Simulation summary

Q: What does r2SCAN+rVV10 give for Na3GaP2 (space group Ibam)?
A: The density is 2.50 g/cm³, the energy above competing phases is 12 meV/atom and the cohesive energy is 2.78 eV/atom.

Q: What does GGA-PBE give for SmCu2Ge2 (space group I4/mmm)?
A: The density is 8.02 g/cm³ and the states at Fermi level is 0.25 per eV per atom.

Q: What does r2SCAN+rVV10 give for half-Heusler TiPtSn?
A: The density is 10.23 g/cm³, the energy above competing phases is -244 meV/atom and the cohesive energy is 5.77 eV/atom.

Task: estimate the r2SCAN+rVV10 result for La2GeBr2 (space group P-3m1).
Answer: density 5.09 g/cm³, energy above competing phases -6 meV/atom and cohesive energy 4.83 eV/atom

Task: estimate the r2SCAN+rVV10 result for Ag2TcBr6 (space group R-3).
Answer: density 5.49 g/cm³, energy above competing phases -14 meV/atom and cohesive energy 2.95 eV/atom

Q: What does r2SCAN meta-GGA give for CsBaNb2S6 (space group P-3m1)?
A: The density is 4.21 g/cm³ and the cohesive energy is 4.86 eV/atom.

Q: What does GGA-PBE give for LaBN2 (space group Cmce)?
A: The density is 6.59 g/cm³, the energy above competing phases is 273 meV/atom and the cohesive energy is 6.34 eV/atom.

Q: What does GGA-PBE give for Li5Ir2AlSi2 (space group R-3m)?
A: The density is 5.77 g/cm³, the energy above competing phases is 68 meV/atom, the cohesive energy is 3.97 eV/atom and the states at Fermi level is 0.31 per eV per atom.

Q: What does r2SCAN meta-GGA give for Mn6Ir2N (space group P4/mmm)?
A: The density is 10.35 g/cm³ and the cohesive energy is 4.71 eV/atom.

Q: What does r2SCAN+rVV10 give for Se10I2 (space group C2)?
A: The density is 4.94 g/cm³, the energy above competing phases is 17 meV/atom and the cohesive energy is 2.48 eV/atom.

Q: What does r2SCAN+rVV10 give for BiAlO3 (space group R-3)?
A: The density is 6.70 g/cm³, the energy above competing phases is 63 meV/atom and the cohesive energy is 5.28 eV/atom.
In experiments on BiAlO3 (perovskite, R3c), the density is 8.201 g/cm³ (from unit-cell volume).

Q: What does r2SCAN meta-GGA give for KLi2AlF6 (space group P63mc)?
A: The density is 2.59 g/cm³, the energy above competing phases is 48 meV/atom and the cohesive energy is 4.72 eV/atom.